Calculated properties

formula; symmetry; system; method; κ_L along a in a single 100 nm grain [W/mK]; κ_L along b in a single 100 nm grain [W/mK]; c-axis κ_ph within one 100 nm crystallite [W/mK]
AgNaO; I4/mmm; temp. 300 K; r2SCAN; 3.1; 3.1; 4.1
Ca2VO3; Immm; at 300 K; r2SCAN+U; 15; 12; 10
Cl5K2La; Pnma; temp. 300 K; r2SCAN+rVV10; 0.61; 0.83; 0.60
Ca2La3Sb3O14; R-3m; at 300 K; r2SCAN; 2.5; 2.5; 2.2